Calculated properties

[r2SCAN meta-GGA] Zn₂AlSiPSe₄ (space group C222₁, orthorhombic): volume of the unit cell (36 atoms) = 811.1 Å³, volume per atom = 22.53 Å³